Within r2SCAN+rVV10, amorphous Hf70Ta16Si14 oxide (remark: a learned potential made the glass; this method failed its lab check; its conductivities tend to be low) is found to have a Allen-Feldman thermal conductivity (600 K) of 0.898 W/(m K). Within r2SCAN+rVV10, amorphous Sb25Ge19Se56 (remark: a learned potential made the glass; this method failed its lab check; its conductivities tend to be low) is found to have a Allen-Feldman thermal conductivity (600 K) of 0.162 W/(m K).